Simulation summary

When n-type carriers in Rb₃CoC₆N₆ (P2₁/c) is calculated with HSE06 + SOC (remark: The electrons are so heavy that they may hop rather than move in bands, which the calculation assumes), the Seebeck coefficient S at T = 900 K and doping concentration 1e+18 cm⁻³ is -844 μV K⁻¹, the Seebeck coefficient S at T = 900 K and doping concentration 1e+19 cm⁻³ is -647 μV K⁻¹, the Seebeck coefficient S at T = 900 K and doping concentration 1e+20 cm⁻³ is -449 μV K⁻¹ and the Seebeck coefficient S at T = 900 K and doping concentration 1e+21 cm⁻³ is -253 μV K⁻¹.